DFT results

a learned potential, quasi-harmonic to first order, at constant pressure, without any electrons' part, on a structure that the potential relaxed and DFT didn't predicts that CdAl<sub>6</sub>SiSb<sub>8</sub> (No. 111) has a constant-pressure heat capacity at room temperature from a machine-learning potential of 366 J/(mol K).
r²SCAN, harmonic, at constant volume predicts that Sc<sub>4</sub>SiSe<sub>3</sub> (No. 139) (element: Si) has an isochoric heat capacity at 298 K from r2SCAN harmonic lattice dynamics of 184.8 J/(mol K).
r2SCAN predicts that Zr<sub>5</sub>Ge<sub>3</sub>Si (No. 193) has a hull distance of 41 meV per atom, a cohesive energy of the solid of 5.86 eV atom⁻¹, a DOS(E<sub>F</sub>) of 0.44 per eV per atom, a γ<sub>bare</sub> of 9.36 mJ/(mol K²) and a density ρ of 6.86 g/cm^3.
r2SCAN predicts that La2ScZrO (P4/mmm) has a hull distance of 70 meV per atom, a cohesive energy of the solid of 5.30 eV atom⁻¹, a DOS(E<sub>F</sub>) of 0.37 per eV per atom, a γ<sub>bare</sub> of 4.35 mJ/(mol K²) and a density ρ of 5.99 g/cm^3.
PBEsol+DMFT gives Mg<sub>2</sub>TiAl (No. 123) a γ of 7.232 mJ/(mol K²).
a learned potential, harmonic, on a structure that the potential relaxed and DFT didn't predicts that Hf<sub>2</sub>Si (No. 140) has an upper-to-lower edge frequency ratio of the lowest phonon band gap (machine-learning potential, 1 if no gap) of 1.61, a zero-point energy from a machine-learned potential of 35.0 meV per atom and a harmonic lattice entropy at 298 K from ML force field phonons of 95.1 J/(mol K).
r²SCAN+rVV10 gives Sr<sub>5</sub>Bi<sub>2</sub>Te<sub>2</sub>S<sub>6</sub> (No. 164) a molar heat capacity at constant volume at 50 K of 136 J/(mol K), a molar heat capacity at constant volume at 100 K of 264 J/(mol K), a molar heat capacity at constant volume at 200 K of 339 J/(mol K), a molar heat capacity at constant volume at 298 K of 357 J/(mol K), a molar heat capacity at constant volume at 600 K of 370 J/(mol K) and a molar heat capacity at constant volume at 1000 K of 372 J/(mol K).
r2SCAN predicts that ScPd<sub>5</sub>Te (No. 123) has a hull distance of 17 meV per atom, a cohesive energy of the solid of 4.47 eV atom⁻¹, a DOS(E<sub>F</sub>) of 0.47 per eV per atom, a γ<sub>bare</sub> of 7.84 mJ/(mol K²), a density ρ of 9.58 g/cm^3 and a spin-orbit-corrected formation energy per atom of -0.630 eV atom⁻¹.
r2SCAN predicts that YBCO-247 (Ba4Y2Cu7O15) has a hull distance of 4 meV per atom, a cohesive energy of the solid of 5.05 eV atom⁻¹, a DOS(E<sub>F</sub>) of 0.18 per eV per atom, a γ<sub>bare</sub> of 11.5 mJ/(mol K²) and a density ρ of 6.28 g/cm^3.
r2SCAN gives YCoGe<sub>3</sub> (No. 107) a hull distance of 31 meV per atom, a cohesive energy of the solid of 4.57 eV atom⁻¹, a DOS(E<sub>F</sub>) of 0.30 per eV per atom, a γ<sub>bare</sub> of 3.55 mJ/(mol K²) and a density ρ of 6.95 g/cm^3.
PBEsol+DMFT predicts that the Ti<sub>3</sub>IrCo<sub>2</sub>(101) surface (No. 123) (8.4 Å film) has a γ of 35.700 mJ/(mol K²).
r²SCAN, harmonic predicts that Cu<sub>3</sub>SeBr<sub>2</sub> (No. 44) has a ratio of upper to lower edge energy of the lowest-energy phonon gap with the r2SCAN meta-GGA (taken as 1 if gapless) of 1.06, a zero-point energy (r2SCAN) of 23.1 meV per atom and a vibrational entropy S<sub>vib</sub> at 298 K (r2SCAN) of 253.8 J/(mol K).
r²SCAN+rVV10 predicts that amorphous Si54Na30B16 oxide (remark: a learned potential made the glass) has a vibrational entropy (300 K) of 2.01 k_B per atom and an E<sub>ZPE</sub> of 97.5 meV per atom.
r²SCAN+U+rVV10 gives CoTa<sub>2</sub>F<sub>12</sub> (No. 2) a molar heat capacity at constant volume at 50 K of 76 J/(mol K), a molar heat capacity at constant volume at 100 K of 164 J/(mol K), a molar heat capacity at constant volume at 200 K of 258 J/(mol K), a molar heat capacity at constant volume at 298 K of 304 J/(mol K), a molar heat capacity at constant volume at 600 K of 352 J/(mol K) and a molar heat capacity at constant volume at 1000 K of 366 J/(mol K).
r2SCAN predicts that MgPd<sub>3</sub>Au<sub>3</sub> (No. 176) has a hull distance of 41 meV per atom, a cohesive energy of the solid of 3.79 eV atom⁻¹, a DOS(E<sub>F</sub>) of 0.31 per eV per atom, a γ<sub>bare</sub> of 5.18 mJ/(mol K²), a density ρ of 13.62 g/cm^3 and a spin-orbit-corrected formation energy per atom of -0.330 eV atom⁻¹.
r2SCAN gives Sm<sub>3</sub>NiSi<sub>2</sub> (No. 62) a DOS(E<sub>F</sub>) of 0.40 per eV per atom, a γ<sub>bare</sub> of 5.70 mJ/(mol K²), a density ρ of 6.76 g/cm^3 and a total magnetic moment μ<sub>tot</sub> excluding 4f electrons of 0.95 μB per formula unit.